Computed values

r2SCAN run on WRu3 (Pm-3m), (111) surface, ending in WRu3 over WRu3 finished: work function = 4.8 eV